Within r2SCAN+U, TiV2O6 (P42/m) is found to have a volume of the conventional unit cell of 364.0 Å³ and a number of atoms in the cell of 36.
Mg2SeTe (I-42d) was studied in vdW-DF-cx, where its cell volume (16 atoms) equals 485.2 Å³.
Within r2SCAN+U, CoNaAsCl<sub>6</sub> (P312, #149) is found to have a unit-cell volume (9 atoms) of 215.8 Å³ and a volume per atom of 23.98 Å³.
Within PET-OMAD-S (machine-learned potential), ZnCd<sub>3</sub>Se<sub>4</sub> (P3m1, #156) is found to have a cell volume (8 atoms) of 213.5 Å³.
Within r2SCAN+rVV10, L21 GaVNi<sub>2</sub> is found to have a unit cell volume of 187.5 Å³, a number of formula units Z of 4 and a volume per atom of 11.72 Å³.
rock salt PbTe was studied in GFN1-xTB (tight binding), where its volume of the conventional unit cell (Z = 4) equals 240.8 Å³ and its volume per atom equals 30.10 Å³.
V<sub>2</sub>Ti<sub>4</sub>W<sub>2</sub>Ta (C2/m, #12) was studied in DFT (PBEsol), where its cell volume V equals 280.2 Å³ and its number of formula units Z equals 2.
Sr2VO4F (P21/c) was studied in DFT (r2SCAN), where its volume of the unit cell equals 490.6 Å³, its number of atoms in the cell equals 32 and its volume per atom equals 15.33 Å³.
TiSnPb<sub>2</sub>O<sub>6</sub> (Fm-3m, #225) was studied in SevenNet-0 (machine-learned potential), where its cell volume V equals 530.8 Å³ and its number of formula units Z equals 4.
SnGeSSe3 (P21/m) was studied in MACE-MPA-0+D3(BJ) (machine-learned potential), where its volume of the conventional unit cell equals 276.4 Å³, its number of formula units Z equals 2 and its volume per atom equals 23.03 Å³.
Within DFT (r2SCAN), AgCoV<sub>4</sub> (P4/mmm, #123) is found to have a volume of the unit cell (6 atoms) of 80.03 Å³ and a volume per atom of 13.34 Å³.
Within SevenNet-0 (machine-learned potential), MgZnSe2 (P-4m2) is found to have a cell volume V of 101.2 Å³ and a number of formula units Z of 1.
Within DFT (r2SCAN), Na8HfSi6O18 (R-3m) is found to have a unit cell volume (hexagonal axes, 99 atoms) of 1206 Å³.
Within r2SCAN+rVV10, Cu2CdGeTe3Se (Cm) is found to have a cell volume of 428.0 Å³ and a number of atoms in the cell of 16.
Within DFT (r2SCAN), cubic PbHfO3 (Pm-3m) is found to have a unit cell volume of 69.83 Å³, a number of formula units Z of 1 and a volume per atom of 13.97 Å³.
Within DFT (r2SCAN), AlRhPu (P-62m, #189) (remark: not the ground state) is found to have a unit cell volume (Z = 3) of 172.1 Å³.